DFT results

Formula & Symmetry & Theory & Lattice vibrational free energy at 50 K [meV atom⁻¹] & Lattice vibrational free energy at 100 K [meV atom⁻¹] & Lattice vibrational free energy at 200 K [meV atom⁻¹] & Lattice vibrational free energy at 298 K [meV atom⁻¹] & Lattice vibrational free energy at 600 K [meV atom⁻¹] & Lattice vibrational free energy at 1000 K [meV atom⁻¹] \\
\hline
orthorhombic Zn2GaTaN4 & Pmn21, no. 31 & r2SCAN & 70 & 68 & 59 & 42 & -44 & -214 \\
monoclinic MgTi2O2(PO4)2 & P21/c, no. 14 & r2SCAN & 91 & 90 & 84 & 72 & 4 & -138 \\
Al2CO & I-42d & r2SCAN & 88 & 88 & 84 & 74 & 13 & -122 \\
triclinic CuVF6 & P-1, no. 2 & r2SCAN & 56 & 54 & 42 & 22 & -76 & -264 \\
orthorhombic RbBaPO4 & Pnma, no. 62 & r2SCAN & 71 & 67 & 53 & 32 & -70 & -259 \\
monoclinic Sr8V6O19 & C2, no. 5 & r2SCAN+U & 58 & 57 & 46 & 28 & -67 & -249 \\
triclinic Al2CrS4 & P-1, no. 2 & r2SCAN & 47 & 45 & 33 & 12 & -93 & -289 \\
monoclinic C2H3N3S & P21/c, no. 14 & r2SCAN+rVV10 & 185 & 183 & 176 & 165 & 110 & -4 \\
La2OSe2 & Pnma & r2SCAN+rVV10 & 30 & 26 & 5 & -27 & -167 & -411 \\
Cs5Nb2S4Br9 & Immm & r2SCAN+rVV10 & 24 & 16 & -13 & -53 & -219 & -498 \\
monoclinic Sr3Si2As4 & C2/c, no. 15 & r2SCAN+rVV10 & 32 & 28 & 7 & -23 & -160 & -401 \\
cubic ordered Hg0.25Cd0.75Se & P-43m, no. 215 & r2SCAN+rVV10 & 20 & 12 & -18 & -60 & -230 & -517 \\